DFT results

| formula | symmetry | theory | remark | result |
|---|---|---|---|---|
| ScAl$_{4}$Sb$_{5}$ | I$\bar{4}$, tetragonal | r²SCAN+SOC | - | unit cell volume (Z = 2) 615.2 Å³ |
| Sc$_{3}$CoNiPt | I4/mmm, tetragonal | HISS | doubtful | unit-cell volume (Z = 4) 406.9 Å³; volume per atom 16.95 Å³ |
| Al$_{6}$P$_{4}$SbAs | Pm, monoclinic | PET-MAD-S 1.6+D3(BJ) (machine-learned potential) | - | volume of the conventional unit cell (Z = 1) 263.0 Å³ |
| NaCaYF$_{6}$ | P3, trigonal | PET-MAD-S 1.6 (machine-learned potential) | - | volume of the conventional unit cell (9 atoms) 108.9 Å³; volume per atom 12.11 Å³ |